First-principles data

With DFT (r2SCAN), we obtain for β-RbSmMo<sub>2</sub>O<sub>8</sub> (remark: 4f levels left out) an E<sub>hull</sub> of 0.0 meV/atom and a density ρ of 4.60 g/cm^3.

Calculations on LaPtO<sub>3</sub> (space group Pbcm, no. 57) with DFT (r2SCAN) yield an RMS atomic displacement (La, a axis, 298 K) of 0.076 Å, an RMS atomic displacement (La, b axis, 298 K) of 0.082 Å, an rms vibrational amplitude of lanthanum in the c direction at 298 K of 0.076 Å, an RMS atomic displacement (Pt, a axis, 298 K) of 0.076 Å, an RMS atomic displacement (Pt, b axis, 298 K) of 0.067 Å and an rms vibrational amplitude of platinum in the c direction at 298 K of 0.061 Å.

With r2SCAN+rVV10 with HSE06 band edges, we obtain for V<sub>Te</sub> in chalcopyrite AgAlTe<sub>2</sub> a ZPL energy for hole capture by the -1 charge state of 1.08 eV, a lattice relaxation energy for hole capture by the -1 charge state of 0.24 eV, a mean energy of the phonons coupled to hole capture by a centre of charge -1 of 19 meV, a classical barrier for nonradiative hole capture in charge state -1 of 0.74 eV, a luminescence band maximum for radiative capture of a hole by the defect with charge -1 of 0.84 eV and a spectral width of the emission at T = 300 K (h⁺ capture, initial q = -1) of 0.27 eV.

Calculations on an Au<sub>4</sub>InGa<sub>2</sub>(10-11) slab (space group R-3m, no. 166) (film 7.3 angstroms in thickness) with DFT-PBEsol yield a workfunction of 4.70 eV.

Experiment gives Bi2O3 (P21/c) a Debye temperature of 316 K (α). Calculations on α-Bi<sub>2</sub>O<sub>3</sub> (space group P2<sub>1</sub>/c, no. 14) with rev-vdW-DF2 yield a longitudinal elastic wave velocity of 3.37 km/s, a transverse elastic wave velocity of 1.85 km/s and a Debye characteristic temperature of 237 K.

With r2SCAN+rVV10, we obtain for InGaP<sub>2</sub>(100) [zincblende (110)] grown on InP(110) (remark: not checked against measurements) a hole barrier from InGaP<sub>2</sub> into InP of 0.00 eV and an electron barrier from InP into InGaP<sub>2</sub> of 0.33 eV.

With SevenNet-0 (machine-learned potential), we obtain for MoNiCu (space group P-6m2, no. 187) a heat of formation of 0.05 eV/atom.

Calculations on Li<sub>2</sub>Cu<sub>2</sub>NpTe<sub>4</sub> (space group C2/m, no. 12) with r2SCAN+rVV10 yield a number of electrons in occupied 3d states per Cu atom of 9.8, a barycentre of the filled part of the Cu 3d band referenced to the Fermi energy of -2.60 eV, a number of electrons in occupied 6d states per Np atom of 2.4, a number of electrons in occupied 5f states per Np atom of 4.1, a barycentre of the filled part of the Np 5f band referenced to the Fermi energy of -0.88 eV and a number of electrons in occupied 5s states per Te atom of 1.7.